Simulation summary

Q: What does r2SCAN+D4 give for SbSO₂F₅ (Cc)?
A: The net moment is 0.00 μB per formula unit.

Q: What does DFT-PBE give for MnH₂BO₃(OH) (P2₁)?
A: The net moment is 0.00 μB per formula unit.

Q: What does DFT-r2SCAN give for Lu₁₅In₄HfN₂₀H (R3m)?
A: The net moment is 0.00 μB per formula unit.

Q: What does DFT-r2SCAN give for Ca₆Cu₂Sn₂Se₉ (R3̄m)?
A: The net moment is 0.00 μB per formula unit.

Task: estimate the DFT-r2SCAN result for cubic double perovskite Ba₂YIrO₆.
Answer: net moment 2.0 μB per formula unit

Q: What does r2SCAN+rVV10 give for Sn₂GeTeSe₂ (Pnma)?
A: The net moment is 0.00 μB per formula unit.

Task: estimate the optB86b-vdW result for ThNF (R3̄m).
Answer: net moment 0.00 μB per formula unit

Task: estimate the DFT-PBEsol result for MoAu₆Al (P4/mmm) (remark: not the ground state).
Answer: net moment 2.17 μB per formula unit

Q: What does DFT-r2SCAN give for Mn6AlGaC2 (Fm-3m) (remark: another spin order may be lower)?
A: The net moment is 19.17 μB per formula unit.

Q: What does r2SCAN+rVV10 give for Al₅Sb₃Te₂ (P3m1)?
A: The net moment is 0.00 μB per formula unit.

Task: estimate the r2SCAN+rVV10 result for Al₄Sb₃As (P4̄3m).
Answer: net moment 0.00 μB per formula unit

Task: estimate the DFT-PBE result for CuGaO₂ (P3m1).
Answer: net moment 0.19 μB per formula unit